DFT results

r²SCAN predicts that tri-alpha-PbO2-type zinc tantalate has a clamped-ion dielectric permittivity ε(∞) of 5.05, an ionic dielectric constant of 35.4, a refractive index n of 2.25, a birefringence Δn of 0.065, a reflectance R (hν < E_g) of 0.148 and an electronic contribution to the polarizability of 14.0 Å³ per formula unit.